Calculated properties

At the HSE06 level, ZnSrBaN₂ (P4/mmm, No. 123) (carriers: both) shows a smallest HSE06 direct gap between the first and second conduction bands near the band edge of 0.03 eV, a minimum direct CB1–CB2 splitting near the CBM (HSE06, up to 5 eV) of 0.03 eV, a HSE06 hole effective mass along the lightest direction of 0.66 m₀, a hole density-of-states effective mass (HSE06) of 1.58 m₀, an assured hole density-of-states effective mass (HSE06) of 1.58 m₀ and a valence band complexity factor Nv*K* from HSE06 of 2.